Au2(Se2O5)(SeO3)2 (space group C2/c), chlorine substitutional on oxygen, 8f (0.13, 0.05, 0.75), at equilibrium with the competing phases the host would decompose into / r2SCAN with HSE06 band edges (remark: further charges may be stable) / E_form (EF at midgap): 1.34 eV
NbTa5Mo6 (space group Immm) / DFT (PBEsol) / enthalpy of formation: -0.18 eV per atom
ZrCu5 on Si(110) / r2SCAN with HSE06 band edges (remark: this method failed its lab check) / n-type barrier height: 0.45 eV / p-type barrier height: 0.67 eV
CsLa2I7 (space group Cmmm) / r2SCAN+rVV10 / bulk elastic modulus: 20 GPa
CdGa2O4 (space group Ama2), N substituting for O (site 1 of 3), 1 in 24 / r2SCAN+D3(BJ) / total spin magnetic moment of the cell: 1 μB / largest on-site spin moment: 0.612 μB
VNiPt6 (space group P4/mmm) / DFT (r2SCAN) / N(EF): 1.00 per eV per atom
Tl3CeY2S6 (space group C2/m) / r2SCAN+rVV10 / volume: 26.6 A^3/atom
Ni2HfGe2 (space group I4/mmm) / DFT (r2SCAN) / lowest zone-center optical phonon frequency (negative if imaginary): 98.56 1/cm / ρph(300 K) in the ab plane: 25.60 μΩ cm / phonon-limited resistivity along the c axis at 300 K: 13.52 μΩ cm / λ: 0.422 / conduction-electron mean free path at 300 K: 5.931 nm
RuRhZnSb (space group F-43m) / DFT (r2SCAN) / Ru 4d orbital occupancy per atom: 7.8 / occupied Ru 4d band centre relative to EF: -2.71 eV / Rh 4d orbital occupancy per atom: 8.6 / occupied Rh 4d band centre relative to EF: -3.28 eV / Zn 3d orbital occupancy per atom: 10 / occupied Zn 3d band centre relative to EF: -7.91 eV
Cs2BaCo2O6 (space group C2/m) / r2SCAN+U / mh* (∥ a): 2.1 m_e / b-axis hole effective mass: 11 m_e
ZnSnTeO6 (space group P321) / DFT (r2SCAN) / elastic tensor component C11: 282 GPa / elastic tensor component C12: 129 GPa / elastic tensor component C13: 111 GPa / elastic tensor component C33: 200 GPa / elastic tensor component C44: 61.0 GPa / elastic tensor component C14: 15.6 GPa
ScNi3Ge2 (space group P63/mmc) / DFT (r2SCAN) / N_3d(EF) of Sc in states/(eV·Sc atom): 0.71 / N_3d(EF) of Ni in states/(eV·Ni atom): 0.56 / N_4s(EF) of Ge in states/(eV·Ge atom): 0.032 / N_4p(EF) of Ge in states/(eV·Ge atom): 0.32
Ag5PS4Cl2 (space group Amm2), holes / HSE06+SOC / peak τ-scaled power factor σS²/τ at 300 K: 16 ×10¹⁰ W/(m K² s) / peak τ-scaled power factor σS²/τ at 600 K: 32 ×10¹⁰ W/(m K² s) / peak τ-scaled power factor σS²/τ at 900 K: 44 ×10¹⁰ W/(m K² s)
ordered Hf0.25Zr0.75O2 (space group I-42m), electron carriers / HSE06+SOC / Seebeck coefficient α for a doping density of 1e+18/cm³ at 300 K: -488 μV K⁻¹ / Seebeck coefficient α for a doping density of 1e+19/cm³ at 300 K: -292 μV K⁻¹ / Seebeck coefficient α for a doping density of 1e+20/cm³ at 300 K: -120 μV K⁻¹ / Seebeck coefficient α for a doping density of 1e+21/cm³ at 300 K: -52 μV K⁻¹
Ag2(NH3)4SO4 (space group P-421c) / r2SCAN+rVV10 / absolute value of eQV_zz/h at the sulfur nucleus: 0.140 MHz / highest S NQR frequency: 0.070 MHz
K4CrO4 (space group P-1) / r2SCAN+U / E_hull: 0.0 meV/atom / density: 2.74 g/cm³
ScCuSi (space group Pnma) / DFT (r2SCAN) / bulk elastic modulus: 121 GPa
amorphous In55Zn45 oxide / r2SCAN+rVV10 (remark: a learned potential made the glass) / density: 6.389 g/cm³ / Young's modulus E: 98.079 GPa / average number of nearest neighbors per cation: 4.962 / mean bond distance: 2.095 Å / formation energy: -1.666 eV per atom
cubic Pb2ScNbO6 (space group Fm-3m) / DFT (r2SCAN) / enthalpy of formation: -2.54 eV per atom
YZr2Zn9 (space group R-3m) / DFT (r2SCAN) / enthalpy of formation: -0.36 eV per atom
KCuZrSe3 (space group Cmcm), interstitial Se, in the growth that favours it most / r2SCAN with HSE06 band edges / E_form (EF at midgap): 1.54 eV
RbCrGeSe3 (space group P21/m) / r2SCAN+rVV10 / b-axis hole effective mass: 0.26 m_e / mh at 20° to the (001) plane normal: 1.8 m_e / mh at 20° to [100]: 11 m_e
Mg2Cu2Al (space group Immm) / DFT (r2SCAN) / absolute value of eQV_zz/h at the copper nucleus: 22.1 MHz / highest Cu NQR frequency: 12.5 MHz / electric field gradient (EFG) Vzz at aluminum nuclei: 4.17 ×10²¹ V/m² / quadrupole asymmetry parameter for aluminum: 0.43 / absolute value of eQV_zz/h at the aluminum nucleus: 14.8 MHz / highest Al NQR frequency: 4.29 MHz
NbRh (space group Pmma), cadmium substitutional on rhodium (site 2 of 2), 8.33% Cd doping / DFT (r2SCAN) / near-Fermi-level density of states (DOS, window half-width ≈ 0.4 eV): 0.832 states/eV per atom
cubic YPt3(100) on a cubic BaSnO3(100) substrate / r2SCAN+rVV10 (remark: this method failed a lab check: work of separation) / ideal work of separation (W_sep): 3.21 J/m2
BaSi6N8 (space group Imm2), phosphorus substitutional on nitrogen, Wyckoff position 4c at (0.22, 0, 0.54), growth conditions giving the defect its lowest formation energy / r2SCAN with HSE06 band edges (remark: further charges may be stable) / E_form at the VBM (q = +1): 1.06 eV / E_form at the VBM (q = 0): 2.11 eV
CaTi2Bi2O (space group P4/mmm) / DFT (r2SCAN) (remark: elastically unstable) / elastic tensor component C11: 144 GPa / elastic tensor component C12: 64.7 GPa / elastic tensor component C13: 40.1 GPa / elastic tensor component C33: 88.8 GPa / elastic tensor component C44: -2.3 GPa / elastic tensor component C66: 36.1 GPa
Y4CoNi3 (space group Pmm2) / DFT (r2SCAN) / elastic tensor component C11: 104 GPa / elastic tensor component C12: 62.4 GPa / elastic tensor component C13: 60.3 GPa / elastic tensor component C22: 110 GPa / elastic tensor component C23: 65.9 GPa / elastic tensor component C33: 77.5 GPa
ScHfSn (space group P63/mmc) / DFT (r2SCAN) / enthalpy of formation: -0.45 eV per atom
MgAu2SnSSe3 (space group Cm) / DFT (PBEsol) / lowest zone-center optical phonon frequency (negative if imaginary): -33.54 1/cm
GdAlF6(100) (space group Fm-3m) / DFT (r2SCAN) / surface energy σ: 0.74 J/m2
a-Zr–Ba–O (29.3 at.% Zr, 6 at.% Ba and 64.7 at.% O) / DFT (r2SCAN) (remark: a learned potential made the glass) / static dielectric constant: 20.937